Calculated properties

PBEsol predicts that monoclinic Ga2Ir2Sb2Y3 (C2/m) has a volume of the conventional unit cell (18 atoms) of 366.9 Å³ and a volume per atom of 20.38 Å³.

MACE-MPA-0+D3(BJ) (machine-learned potential) predicts that C2BiO3 (C2/m) has a conventional cell volume (24 atoms) of 348.8 Å³ and a volume per atom of 14.53 Å³.

r²SCAN+rVV10 predicts that tetragonal La5Si3 (I4/mcm) has a conventional cell volume (Z = 4) of 892.8 Å³ and a volume per atom of 27.90 Å³.

PBEsol predicts that hexagonal TaAs (tantalum arsenide) (P6_3/mmc) has a unit cell volume of 67.98 Å³ and a number of formula units Z of 2.

RPBE+D3 gives In4SbAs3 (P-43m) a cell volume V of 247.7 Å³ and a number of formula units Z of 1.

r²SCAN+rVV10 predicts that Pb7ZrSn8Te16 (C2/m) has a unit cell volume (64 atoms) of 2082 Å³ and a volume per atom of 32.53 Å³.

PBE predicts that GeSi2C2Sn (P3m1) has a unit cell volume (6 atoms) of 95.29 Å³.

r2SCAN predicts that monoclinic CoLa2NiRu2 (C2/m) has a volume of the unit cell (12 atoms) of 213.9 Å³.

r²SCAN+D4 gives monoclinic B3Ba6S12Sb (P2_1/c) a cell volume of 2258 Å³ and a number of formula units Z of 4.

r2SCAN gives tetragonal Fe3GeMn2 (I4_1/amd) a unit cell volume (Z = 4) of 303.8 Å³.

EAM (force field) gives WTi2Al (P42/mmc) a volume of the unit cell of 141.3 Å³ and a number of formula units Z of 2.

PET-OMat-S (machine-learned potential) predicts that tetragonal Cr3P (I-42m) has a volume of the conventional unit cell of 366.5 Å³ and a number of atoms in the cell of 32.

rSCAN gives bct indium a unit cell volume (2 atoms) of 52.60 Å³.

PBEsol gives tetragonal Cu3Lu2Y (P4/mmm) a conventional cell volume (Z = 1) of 114.7 Å³.

PBE predicts that CaNiSi2O6 (C2/c) has a unit-cell volume of 451.7 Å³ and a number of formula units Z of 4.

PBEsol gives monoclinic MgTiO3 (magnesium metatitanate) (C2/m) a unit cell volume (20 atoms) of 208.2 Å³ and a volume per atom of 10.41 Å³.

PET-MAD-S 1.6 (machine-learned potential) gives orthorhombic LaSnZn (Ima2) (remark: doubtful: it relaxed to a cell whose proportions differ from the given one's by over 8%) a conventional cell volume (Z = 4) of 315.5 Å³.

r²SCAN+rVV10 gives SiSe (P21/c) a cell volume of 195.8 Å³, a number of formula units Z of 4 and a volume per atom of 24.48 Å³.

MACE-MPA-0 (machine-learned potential) predicts that triclinic Ag5Al4Co4Cu (P-1) has a unit cell volume of 200.0 Å³, a number of atoms in the cell of 14 and a volume per atom of 14.29 Å³.

MACE-MPA-0 (machine-learned potential) predicts that monoclinic MgO4SnZn2 (P2/m) has a cell volume V (Z = 1) of 96.92 Å³.

r2SCAN gives tetragonal GeLaTc (P4/nmm) a unit cell volume of 136.2 Å³ and a number of atoms in the cell of 6.

EAM (force field) predicts that ZrPt6Al (P4/mmm) has a conventional cell volume of 129.0 Å³, a number of formula units Z of 1 and a volume per atom of 16.12 Å³.

MACE-MPA-0 (machine-learned potential) predicts that trigonal Au2Ga2Zn (P-3m1) has a volume of the conventional unit cell (Z = 1) of 93.10 Å³ and a volume per atom of 18.62 Å³.

PBEsol gives tetragonal As2BaNi2 a volume of the unit cell of 194.4 Å³ and a number of atoms in the cell of 10.